| Formula | Space group | Functional | Result |
|---|---|---|---|
| Hg₃CdSe₂Te₂ | Cm | PET-OMat-S (machine-learned potential) | volume of the unit cell (16 atoms) 538.4 Å³ |
| Y₅Te₄S | I4/mmm | r2SCAN+rVV10 | volume of the unit cell 548.8 Å³; number of formula units Z 2 |
| CCl₂F₂ | Fdd2 | rev-vdW-DF2 | volume of the unit cell (Z = 8) 786.1 Å³; volume per atom 19.65 Å³ |
| hcp Pd | P63/mmc | r2SCAN | volume of the unit cell 30.11 Å³; number of atoms in the cell 2; volume per atom 15.05 Å³ |
| In₂GaAlSb₄ | Pmm2 | r2SCAN | volume of the unit cell (8 atoms) 255.3 Å³; volume per atom 31.91 Å³ |
| LaHf₃ | P-6m2 | vdW-DF2 | volume of the unit cell 106.8 Å³; number of formula units Z 1 |
| InGaPSb | Pmm2 | PBEsol | volume of the unit cell 107.4 Å³; number of formula units Z 1 |
| CaBe₂P₂ | P-3m1 | vdW-DF3-opt1 | volume of the unit cell 78.48 Å³; number of formula units Z 1; volume per atom 15.70 Å³ |
| L12 Ni₃Ge | Pm-3m | LDA | volume of the unit cell (Z = 1) 42.53 Å³; volume per atom 10.63 Å³ |
| SrHfN₂ | P4/nmm | r2SCAN | volume of the unit cell 133.3 Å³; number of atoms in the cell 8; volume per atom 16.66 Å³ |
| zinc-blende InSb | F-43m | vdW-DF-C09 | volume of the unit cell (8 atoms) 282.6 Å³ |
| MgPd₂Zn₂ | P4/mbm | r2SCAN | volume of the unit cell 154.5 Å³; number of atoms in the cell 10 |
| Ga₂Al₂N₃Sb | Cmm2 | r2SCAN | volume of the unit cell 232.6 Å³; number of formula units Z 2 |
| In₂GaSb₃ | P3m1 | PBEsol | volume of the unit cell (Z = 1) 195.6 Å³ |
| η-Mo3Fe3N | Fd-3m | r2SCAN | volume of the unit cell 1388 Å³; number of formula units Z 16; volume per atom 12.39 Å³ |
| Sc₂Ti₂MoAl₃ | F222 | HSE06 | volume of the unit cell 552.5 Å³; number of formula units Z 4 |
| Ca₂IrAgN | P4/mmm | r2SCAN | volume of the unit cell (5 atoms) 96.19 Å³ |
| L21 ScPt₂In | - | r2SCAN | volume of the unit cell (16 atoms) 280.6 Å³ |
| Pb4GeSe3Te2 | R-3m | PBE0 | volume of the unit cell (hexagonal axes) 894.9 Å³; number of formula units Z 3; volume per atom 29.83 Å³ |
| ordered Al₀.₇₅In₀.₂₅ | Pm-3m | r2SCAN | volume of the unit cell 73.55 Å³; number of atoms in the cell 4 |
| Pt2SBr2 | I-4m2 | HSE06+D3 | volume of the unit cell 211.3 Å³; number of formula units Z 2 |
| Pt₆ZnSn | P4/mmm | PBE | volume of the unit cell 127.5 Å³; number of atoms in the cell 8 |
| zinc-blende GeC | F-43m | r2SCAN | volume of the unit cell (8 atoms) 95.28 Å³; volume per atom 11.91 Å³ |
| Ba₃Sr₃AsP₂Br₃ | Cm | PBEsol | volume of the unit cell 807.5 Å³; number of formula units Z 2 |
| Er₂CuAl | P4/mmm | r2SCAN | volume of the unit cell 84.92 Å³; number of formula units Z 1 |
| HgZn₃S₄ | P-43m | PBEsol | volume of the unit cell 164.8 Å³; number of formula units Z 1 |
| CuAlO₂ | I-42d | HISS | volume of the unit cell (Z = 4) 174.7 Å³ |
| Sn₃C | R3m | MACE-MPA-0 (machine-learned potential) | volume of the unit cell (hexagonal axes) 286.3 Å³; number of atoms in the cell 12 |
| SiGe7N16 | R-3 | HSE06 | volume of the unit cell (hexagonal axes, 72 atoms) 594.3 Å³; volume per atom 8.254 Å³ |
| TaMoRh2 | P4/mmm | r2SCAN | volume of the unit cell (Z = 3) 181.1 Å³; volume per atom 15.09 Å³ |
| TaMn | R-3m | r2SCAN | volume of the unit cell (hexagonal axes, 60 atoms) 909.0 Å³; volume per atom 15.15 Å³ |
| C₆H₅ClN₂ | P-1 | LDA | volume of the unit cell (28 atoms) 293.6 Å³; volume per atom 10.49 Å³ |